Crystal & Symmetry & Theory & Remark & Result \\
\hline
moganite (SiO2) & C2/c & PET-MAD-S 1.6 (machine-learned potential) & - & unit cell volume (36 atoms) 455.7 Å³ \\
orthorhombic Fe₃Ni₄ & Immm, orthorhombic & EAM (force field) & - & unit cell volume (14 atoms) 146.4 Å³; volume per atom 10.45 Å³ \\
monoclinic Hf₄Ni₄Si₅Ge₃ & Cm, monoclinic & HSE06 & - & unit cell volume 472.4 Å³; number of formula units Z 2 \\
trigonal Ba₂(CN₂)F₂ & P3̄m1, trigonal & HSE06 & - & unit cell volume 141.4 Å³; number of formula units Z 1 \\
Li5CaZn5Sn & Cm & r²SCAN & - & unit cell volume (24 atoms) 420.7 Å³ \\
trigonal CsNa₂Bi & P3̄m1, trigonal & HSE06 & - & unit cell volume (Z = 2) 320.0 Å³ \\
CaMgPtGe2 & I-4m2 & PBEsol & - & unit cell volume 189.9 Å³; number of atoms in the cell 10 \\
Ga4P3As & Amm2 & PBE & - & unit cell volume (16 atoms) 344.6 Å³ \\
monoclinic InHF₂ & C2/m, monoclinic & LDA & - & unit cell volume (8 atoms) 139.9 Å³ \\
Cs3AuO & P63/mmc & r²SCAN & - & unit cell volume 377.8 Å³; number of formula units Z 2 \\
MgTlO6Br & P312 & r²SCAN & - & unit cell volume 103.9 Å³; number of atoms in the cell 9 \\
tetragonal BaSeS₂ & P4̄2₁m, tetragonal & r²SCAN & - & unit cell volume (Z = 2) 208.5 Å³ \\
monoclinic In₃AsSe₂S & Cm, monoclinic & r2SCAN+rVV10 & - & unit cell volume 401.5 Å³; number of formula units Z 2 \\
cubic La₅V₂Ru₃ & I2₁3, cubic & PBE & - & unit cell volume 998.8 Å³; number of formula units Z 4 \\
triclinic Ga₂GeTe₄ & P1, triclinic & r2SCAN+rVV10 & - & unit cell volume (Z = 3) 669.1 Å³ \\
tetragonal Au₂InGaTe₄ & I4̄2m, tetragonal & OFR2 & - & unit cell volume 495.6 Å³; number of formula units Z 2 \\
rhombohedral In₂Al₂SbAs₃ & R3m, rhombohedral & PBEsol & - & unit cell volume (hexagonal axes) 651.0 Å³; number of atoms in the cell 24 \\
triclinic K₈Sr₈Sn₈HCl₃₉ & P1, triclinic & r2SCAN+rVV10 & - & unit cell volume (Z = 1) 1695 Å³ \\
cubic cesium titanium trichloride & Pm3̄m, cubic & PBEsol & not the ground state & unit cell volume 125.0 Å³; number of atoms in the cell 5 \\
tetragonal K₂TaBiO₆ & P4/mmm, tetragonal & r²SCAN & - & unit cell volume (10 atoms) 135.6 Å³; volume per atom 13.56 Å³ \\
orthorhombic Sc₂MnCuPb₄ & Amm2, orthorhombic & PBEsol & - & unit cell volume (16 atoms) 347.5 Å³ \\
orthorhombic BaSc₂Te₄ & Cmcm, orthorhombic & r²SCAN & - & unit cell volume (28 atoms) 909.2 Å³; volume per atom 32.47 Å³ \\
rhombohedral InGaSe₂ & R3m, rhombohedral & r2SCAN+D3(BJ) & - & unit cell volume (hexagonal axes) 646.7 Å³; number of formula units Z 6 \\
hexagonal RbBa₁₁Th₄Au₂₄Zn₈ & P6/mmm, hexagonal & r²SCAN & - & unit cell volume 1295 Å³; number of atoms in the cell 48 \\